Bi12GeO20 in I23, interstitial Cd / r2SCAN, against HSE06's band edges / min(ET − EV, EC − ET) for the deepest defect level 1.36 eV
orthorhombic Bi2O2S in #58, Bi-site Zr (Zr_{Bi}) / r2SCAN, against HSE06's band edges / min(ET − EV, EC − ET) for the deepest defect level 0.37 eV